First-principles data

Task: estimate the r²SCAN result for beta-Ge3N4.
Answer: net magnetic moment per formula unit 0.00 μB

Q: What does r²SCAN give for V2MoTe6 (P-6m2, #187) (remark: another spin order may be lower)?
A: The net magnetic moment per formula unit is 2.01 μB.

Q: What does HSE06 give for BeAlO(PO4) (Pnma)?
A: The net magnetic moment per formula unit is 0.00 μB.

Q: What does r²SCAN give for Ru2IrO6 (P321, #150)?
A: The net magnetic moment per formula unit is 0.83 μB.

Task: estimate the r²SCAN result for VWRh6B2 (Fm-3m).
Answer: net magnetic moment per formula unit 3.06 μB

Q: What does r²SCAN give for Zr4PdCd (P4/mmm, #123)?
A: The net magnetic moment per formula unit is 0.00 μB.

Q: What does r2SCAN+rVV10 give for CuMg8Cd16Zn7Se32 (C2) (remark: the magnetic order is undecided)?
A: The net magnetic moment per formula unit is 1.00 μB.

Q: What does GGA-PBEsol give for Hf2TaMn3 (R-3m, #166) (remark: another spin order may be lower)?
A: The net magnetic moment per formula unit is 1.79 μB.